DFT results

According to PBEsol+DMFT, As2Co2Sr (space group I4/mmm) has a Sommerfeld coefficient γ of 26.730 mJ/(mol K²).
According to r²SCAN+rVV10, harmonic, Sc2SiTe (space group R-3m) has an ω_upper/ω_lower of the lowest phonon gap (r2SCAN, 1 if none) of 1.08, an E_ZPE (r2SCAN) of 35.5 meV atom⁻¹ and a S_vib(298 K, r2SCAN) of 121.6 J/(mol K).